- NbSe7F48 (R-3): HSE06+D3 (remark: the magnetic order is undecided) net magnetization 0.02 μB/atom
- ordered In0.75Al0.25N (Cm): r²SCAN maximum phonon wavenumber 701 cm-1, highest zone-center longitudinal optical phonon frequency 699 cm-1, average phonon frequency 375 cm-1, Debye temperature from the mean phonon frequency 719 K, width of the widest forbidden frequency range between phonon bands 74 cm-1, zero-point energy 69.7 meV per atom
- zinc-blende BeS (F-43m), +2% biaxial strain in the (110) plane: r²SCAN ρ_calc 2.286 g/cm^3, average nearest-neighbor distance 2.119 angstrom, minimum distance from S to its nearest neighbors 2.119 angstrom, largest S–ligand distance in the first coordination shell 2.146 angstrom, ε_⊥ (normal to the (110) plane) -0.842 % [experiment: unstrained BeS (ZnS type, F-43m): density = 2.36 g/cm³]
- IrRh2Mg6 (P-3m1): r²SCAN (remark: metallic, and in good metals electrons carry most of the heat) electronic thermal conductivity from the Wiedemann–Franz law at 300 K 72 W/m-K, ratio of bulk modulus to shear modulus 1.91, longitudinal sound velocity 4.97 km/s, transverse speed of sound 2.76 km/s, average speed of sound 3.07 km/s, Debye temperature T_D 359 K, κ_L,min 0.90 W/m-K
- 2H-WSe2, O–Re defect pair (O_Se–Re_W): r²SCAN (remark: the donor level of Re_W is probably too deep) association energy (> 0 is attractive) for (O_Se-Re_W)[+1] from O_Se[0] + Re_W[+1] -0.27 eV, association energy (> 0 is attractive) for (O_Se-Re_W)[0] from O_Se[0] + Re_W[0] -0.16 eV, association energy (> 0 is attractive) for (O_Se-Re_W)[−1] from O_Se[0] + Re_W[−1] -0.21 eV
- TaMg2N3 (Cmc2_1): r²SCAN (remark: signs depend on the cell's orientation) electro-optic coefficient r33 -1.15 pm/V, electro-optic coefficient r42 0.95 pm/V, electro-optic coefficient r23 0.79 pm/V, electro-optic coefficient r51 0.34 pm/V, electro-optic coefficient r13 0.26 pm/V
- Lu2TlF7 (Cmmm): r²SCAN nearest-neighbour Lu–F distance 2.14 angstrom, nearest-neighbour Tl–F distance 2.98 angstrom
- Ni16Zr3Y5As12 (P-62m): GGA-PBEsol ρ(300 K) 190.0 μΩ-cm
- 2H-FeAgO2 (P6_3/mmc), calculated at 300 K: r2SCAN+U frequency below which phonons contribute 50% of κ_L in 100 nm grains 118 cm-1, frequency below which phonons contribute 90% of κ_L in 100 nm grains 273 cm-1
- KAlS2O8 (C2/m): r²SCAN m_e* 0.55 m_0
- Fe6O5F7 (P1): r2SCAN+U ratio of bulk modulus to shear modulus 2.48, longitudinal sound velocity 7.03 km/s, transverse speed of sound 3.60 km/s, average speed of sound 4.03 km/s, Debye temperature T_D 537 K, κ_L,min 1.6 W/m-K
- NiIrSi2 (Pmm2): GGA-PBEsol Poisson's ratio (Voigt–Reuss–Hill average) 0.302, longitudinal sound velocity v_l (polycrystalline) 5.884 km/s, v_t (polycrystal) 3.134 km/s, θ_D^el 450.4 K